Simulation summary

When Hf6MnIn2 (P-62m) is calculated with r²SCAN, the cell volume (Z = 1) is 190.2 Å³ and the volume per atom is 21.13 Å³.
When rhombohedral Ti₂Hf₃Sc₃N₈ (R3̄m) is calculated with SevenNet-0 (machine-learned potential), the cell volume (hexagonal axes) is 534.5 Å³ and the number of formula units Z is 3.
We ran r²SCAN on tetragonal Ru₆Nb₂Ta₃Ti (P4mm) and found that its cell volume (Z = 1) is 187.1 Å³.
We ran GGA-PBEsol on tetragonal dicopper antimonide (P4/nmm) and found that its cell volume is 94.56 Å³ and its number of atoms in the cell is 6.